Computed values

Calculations on AgI (Cmcm) with r2SCAN+rVV10 yield a cell volume of 243.8 Å³ and a number of atoms in the cell of 8.

With hybrid DFT (HSE06), we obtain for Sn4As7N (R3) a cell volume (hexagonal axes) of 799.4 Å³ and a number of atoms in the cell of 36.